DFT results

monoclinic C<sub>14</sub>H<sub>12</sub>Ag<sub>2</sub>N<sub>2</sub>O<sub>4</sub> (C2/c) / r2SCAN+rVV10 / bulk interlayer spacing 10.87 Å / d<sub>min</sub> (interlayer, atom to atom) 2.23 Å